{"compound": "CaZnSe₂", "space_group": "P-4m2", "method": "r2SCAN+rVV10, without spin-orbit coupling, averaged at 300 K, over all directions", "mean hole mass [mₑ]": 1.76}
{"compound": "PbSn₃O₈", "space_group": "Immm", "method": "r2SCAN+rVV10, without spin-orbit coupling, averaged at 300 K, over all directions", "mean hole mass [mₑ]": 1.65}